Simulation summary

crystal & space group & method & result \\
\hline
TiP-type ZrAs & - & WC & unit cell volume (Z = 4) 159.5 Å³ \\
BaAg4Sn & F-43m, #216 & PET-OMat-S (machine-learned potential) & unit cell volume 564.9 Å³; number of formula units Z 4 \\
PtFe4Ni3 & C2 & PET-OMat-S (machine-learned potential) & unit cell volume (16 atoms) 191.5 Å³ \\
MgAg6Al2 & C2/c, #15 & r2SCAN & unit cell volume (Z = 4) 608.8 Å³ \\
InGaAl5Sb7 & R3m & PBEsol & unit cell volume (hexagonal axes, Z = 3) 1253 Å³; volume per atom 29.83 Å³ \\
Sr4Ru2CoNiSi4 & C2, #5 & r2SCAN+rVV10 & unit cell volume (Z = 2) 569.6 Å³ \\
MgCdHgTe3 & Cm, #8 & PBEsol & unit cell volume 407.9 Å³; number of formula units Z 2 \\
FePt6Zn5B3 & Cmcm & PBE & unit cell volume 810.0 Å³; number of formula units Z 4 \\
In2Sn & I4/mmm, #139 & r2SCAN & unit cell volume 160.7 Å³; number of formula units Z 2 \\
AcOCl & P4/nmm, #129 & PBEsol & unit cell volume 124.6 Å³; number of atoms in the cell 6; volume per atom 20.77 Å³ \\
B2 AuMg & Pm-3m, #221 & MACE-MPA-0 (machine-learned potential) & unit cell volume (2 atoms) 35.99 Å³ \\
V6Ga2C & Immm, #71 & r2SCAN & unit cell volume (Z = 2) 229.1 Å³ \\